Calculated properties

Calculations on a (100)-oriented tetragonal AlAu4Ti3 surface (I4/mmm) (4.4 Å film) with PBEsol+DMFT yield a Sommerfeld constant of 88.24 mJ/(mol K²).